Simulation summary

Compound  Space group  System  Theory  Result  expt.
monoclinic Ga2MnSi3  C2/m  -  r²SCAN  V/N 17.4 Å³/atom  -
hexagonal Ag3BaIn2  P6/mmm  -  r²SCAN  In 5p orbital occupancy per atom 2.5; occupied In 5p band center relative to the Fermi level -2.83 eV  -
tetragonal Mg12Sc  I4/mmm  -  r²SCAN  average volume of scandium atoms by Bader partitioning 19.8 Å³; average volume of magnesium atoms by Bader partitioning 15.7 Å³  -
trigonal GeMgP  P-3m1  -  r²SCAN  average volume of magnesium atoms by Bader partitioning 6.6 Å³; average volume of germanium atoms by Bader partitioning 23.2 Å³; average volume of phosphorus atoms by Bader partitioning 37.8 Å³  -
Rh3In3Sn  R-3m  -  r²SCAN  interband imaginary permittivity ε″ at 0.5 eV 77; interband imaginary permittivity ε″ at 0.75 eV 58; interband imaginary permittivity ε″ at 1 eV 18; interband imaginary permittivity ε″ at 1.25 eV 12; interband imaginary permittivity ε″ at 1.5 eV 13; interband imaginary permittivity ε″ at 2 eV 13  -
CuZnW2O8  P1  -  HSE  maximum absolute site-projected moment within Cu spheres 0.78 μB  -
monoclinic LuMoO4  C2/c  -  r²SCAN+U  distance to the convex hull 0.0 meV atom⁻¹; mass density 7.90 g/cm^3  -
trigonal caesium antimony iodide  P-3m1  121Sb Mössbauer parameters  r²SCAN+rVV10  Sb isomer shift relative to InSb -7.50 mm/s; signed quadrupole coupling constant (QCC) of Sb 1.24 mm/s; electric field gradient Vzz at Sb -2.84 ×10²¹ V/m²; quadrupole asymmetry parameter for antimony 0.00  -
CdI2-type iridium ditelluride  -  -  r²SCAN+rVV10  absorption cross section per unit volume of a small sphere in water from 400 to 700 nm 14 μm²/μm³; absorption cross section per unit volume of a small sphere in water from 700 to 1350 nm 7.8 μm²/μm³  -
triclinic C8H9FN6O  P-1  -  r²SCAN+rVV10  distance to the convex hull 184 meV atom⁻¹; cohesive energy 4.87 eV per atom; mass density 1.66 g/cm^3  -
Ag2GeTe4  I-42m  -  r²SCAN+rVV10  density of states at the Fermi energy 0.77 per eV per atom  -
NdRh3C  Pm-3m  electrons  HSE  S (900 K, doping 1e+18 cm⁻³) -9 uV/K; S (900 K, doping 1e+19 cm⁻³) -9 uV/K; S (900 K, doping 1e+20 cm⁻³) -10 uV/K; S (900 K, doping 1e+21 cm⁻³) -15 uV/K  -
orthorhombic CdCu2SiTe4  Aem2  -  PET-MAD-S 1.6 (machine-learned potential)  lowest ω_opt(Γ) (< 0 if imaginary) 32.24 cm-1  -
CsCl-type LiPd  Pm-3m  +1% biaxial strain parallel to (111)  PET-MAD-S 1.6 (machine-learned potential)  energy relative to the unstrained structure 1.139 meV atom⁻¹; average in-plane stress (σxx + σyy)/2 (tensile > 0) 1.413 GPa  -
tetragonal AlCa2Ge4Zn3  P-4m2  -  r²SCAN  intraband plasma frequency 4.97 eV; RMS Fermi velocity 10.6 ×10⁵ m/s; electrical resistivity times electron MFP 24.3 ×10⁻¹⁶ Ω m²; lowest Drude plasma frequency 0.94 eV; largest principal value of ωp 6.05 eV; resistivity–mean free path product along the best axis 16.7 ×10⁻¹⁶ Ω m²  -
monoclinic strontium pyroniobate  C2/m  -  r²SCAN  r2SCAN Eg w/o SOC 4.54 eV  Sr2Nb2O7 (layered perovskite, Cmc21): band gap = 4.0 eV